Calculated properties

tetragonal Ba$_2$Pd$_4$GaSn$_3$ (P$\bar{4}$m2) | DFT (r2SCAN) | interband imaginary permittivity ε″ at 0.5 eV: 78 | interband imaginary permittivity ε″ at 0.75 eV: 53 | interband imaginary permittivity ε″ at 1 eV: 33 | interband imaginary permittivity ε″ at 1.25 eV: 23 | interband imaginary permittivity ε″ at 1.5 eV: 20 | interband imaginary permittivity ε″ at 2 eV: 9.4
h-BN, antisite B on the N sublattice | r²SCAN+rVV10 with HSE06 band edges | zero-phonon line (ZPL) for hole capture at q = -1: 3.27 eV
monoclinic NiC$_4$O$_4$·6H$_2$O (P2$_1$/c) | r²SCAN+U+rVV10 | on-site magnetic moment m_Ni: 1.73 μ_B
zinc-blende GaAs (F-43m), N on As's site, in the growth that favours it most | r²SCAN with HSE06 band edges | E$_{form}$ at the VBM (q = 0): 1.68 eV | E$_{form}$ at the VBM (q = -1): 3.09 eV | E$_{form}$ at the VBM (q = -2): 4.93 eV
HgZnGeTe4 (I-4), temperature: 300 | derived from AMSET without the carriers' screening of phonons (r²SCAN's bands fitted to HSE06's, with spin-orbit coupling), and from the phonons' Boltzmann equation (r²SCAN+rVV10) | maximum n-type thermoelectric figure of merit at 600 K (κ$_L$ scaled from 300 K): 0.74
RuCs2Cl5Br (#107) | MS-PBEl | density of electronic states g(E) within roughly 0.2 eV on either side of the Fermi level: 0.553 states/eV per atom | spin polarization ratio near the Fermi energy: -100 % | largest single-site spin moment (m$_{max}$): 1.477 μ_B
NbTe2 (P63/mmc) | r²SCAN+rVV10 | density of states at the Fermi energy: 0.31 per eV per atom
cubic NbCo$_4$Ag (F$\bar{4}$3m) | DFT (r2SCAN) | formation energy: 0.07 eV atom⁻¹
orthorhombic YRuP (Pnma) | DFT (r2SCAN) | formation energy: -1.13 eV atom⁻¹
PtTi3S8 (R-3m) | r²SCAN+rVV10 | ratio of bulk modulus to shear modulus: 1.79 | P-wave velocity V$_P$: 3.98 km/s | transverse speed of sound: 2.25 km/s | Debye sound velocity v$_D$: 2.50 km/s | Θ$_D$: 275 K | minimum phonon thermal conductivity: 0.64 W/mK
HfZrN2 (P4/mmm) | DFT (r2SCAN) | mean atomic volume: 11.8 A^3/atom
orthorhombic WMoB (Fmmm) | DFT (r2SCAN) | formation energy: -0.30 eV atom⁻¹